Simulation summary

CaSnO3 (Pnma), interstitial Sn
functional: HSE06 hybrid DFT
remark: further charges may be stable
(2+/4+) transition level above the valence band: 2.34 eV
(2+/4+) transition level below the conduction band: 1.85 eV
(+/2+) double donor level above the valence band: 4.10 eV
(+/2+) double donor level below the conduction band: 0.09 eV
(0/+) donor level above the valence band: 4.16 eV
(0/+) donor level below the conduction band: 0.02 eV